Calculated properties

Fe3ThN4 in No. 121 by r²SCAN (remark: the magnetic order is undecided) → total magnetic moment 0.67 μB/formula unit
La2YbNi2 in No. 65 by r²SCAN (remark: the magnetic order is undecided) → total magnetic moment 0.00 μB/formula unit
C16H20B2N2 in No. 14 by r²SCAN+D4 → total magnetic moment 0.00 μB/formula unit
BaNb2O6 in No. 160 by r²SCAN → total magnetic moment 0.00 μB/formula unit
NaMgN in P213 by r²SCAN → total magnetic moment 0.00 μB/formula unit
CsAgPuSeS2 in P21/m by r²SCAN+rVV10 → total magnetic moment 4.01 μB/formula unit
InTiAl2Sb4 in I-4 by HSE06 (remark: another spin order may be lower) → total magnetic moment 1.00 μB/formula unit
Y2Sc in R3m by r²SCAN → total magnetic moment 0.1 μB/formula unit
La2CoNi7Zn2 in No. 187 by PBE (remark: another spin order may be lower) → total magnetic moment 1.78 μB/formula unit
WVO4 in No. 65 by PBE → total magnetic moment 2.12 μB/formula unit
Cu4PdAl5O10 in No. 12 by r²SCAN (remark: the magnetic order is undecided) → total magnetic moment 0.34 μB/formula unit
tetragonal double perovskite Sr2CdWO6 in No. 87 by r²SCAN → total magnetic moment 0.00 μB/formula unit